Simulation summary

According to HSE12, FeHf<sub>2</sub>In (P4/mmm, no. 123) (remark: doubtful) has a Fermi-surface average of v<sub>F</sub> of 4.221 10⁵ m/s.
According to r2SCAN+rVV10, Rb<sub>2</sub>C<sub>6</sub>O<sub>4</sub>Br<sub>2</sub>·2H<sub>2</sub>O (P2<sub>1</sub>/c, no. 14) has a bulk modulus K of 22 GPa.
According to r2SCAN+rVV10 with HSE06 band edges, Fm-3m MgO(100) on C2/m In2Si2O7(010) has a VBM of MgO relative to In<sub>2</sub>Si<sub>2</sub>O<sub>7</sub> of 0.87 eV and a CBM of MgO relative to In<sub>2</sub>Si<sub>2</sub>O<sub>7</sub> of 2.78 eV.
According to DFT (r2SCAN), La2Pd4GaAl (P-3m1) has a plasma energy of 4.78 eV, a root mean square (RMS) electron velocity on the Fermi surface of 6.08 ×10⁵ m/s, a λ × ρ<sub>0</sub> of 13.8 ×10⁻¹⁶ Ω m², a minimum unscreened plasma frequency of 3.40 eV, an ω<sub>p</sub>,max of 5.35 eV and a ρλ along the most favorable axis of 11.6 ×10⁻¹⁶ Ω m².
At the DFT (LDA) level, AuMgPtSc (F-43m, no. 216) shows a ΔH<sub>f</sub> of -0.9 eV atom⁻¹.
According to HSE06+D3, an atomically thin sheet of Hf<sub>2</sub>S<sub>4</sub>Se<sub>2</sub>Zr (C2, no. 5) (2 layers) has a cleavage energy of 0.2 J m⁻².
At the r2SCAN+U level, ZnNi4O8 (R-3m) shows a Curie–Weiss temperature of -63 K.
At the DFT (r2SCAN) level, Ho<sub>2</sub>PbPd<sub>2</sub> (P4/mbm, no. 127) shows an average Ho Bader charge of 1.59 e, an average Pd Bader charge of -1.26 e and an average Pb Bader charge of -0.65 e.
According to r2SCAN+rVV10, BaGeP2 (I-42d) (temperature: 300) has a r2SCAN-BTE phonon thermal conductivity at 300 K, maximised over all directions of 1.88 W/(m·K), a directionally averaged lattice thermal conductivity κ<sub>l</sub> at 300 K for a monoisotopic composition (Peierls–Boltzmann equation, r2SCAN) of 1.65 W/(m·K), a four-phonon contribution to the total scattering rate of heat-carrying phonons at 300 K (BTE, r2SCAN) of 14.8 %, a r2SCAN BTE mean free path Λ<sub>50</sub> at 50% thermal conductivity accumulation at 300 K of 23.5 nm, a κ<sub>ph</sub>,a (300 K, r2SCAN BTE) of 1.88 W/(m·K) and a κ<sub>lat</sub>,b (300 K, BTE, r2SCAN) of 1.88 W/(m·K).
According to DFT (r2SCAN), FInO (P4<sub>1</sub>2<sub>1</sub>2, no. 92) has a G of 41.3 GPa, an E-modulus of 112 GPa, a Poisson ratio of 0.36, a density of 6.06 g cm⁻³, a bulk modulus of 125 GPa and a universal anisotropic index of 3.5. Experiment gives FInO (Fddd) a density of 6.6 g/cm³.
According to DFT (PBEsol), CdMgO<sub>7</sub>Zn<sub>5</sub> (R3m, no. 160) (remark: without LO-TO splitting) has a highest phonon wavenumber at q = 0 (without LO–TO splitting) of 624 cm^-1.
At the DFT (r2SCAN) level, Ba<sub>3</sub>In<sub>2</sub>Pd<sub>4</sub> (C2/m, no. 12) shows a product of resistivity and electron mean free path along the least favourable axis of 50.3 ×10⁻¹⁶ Ω m².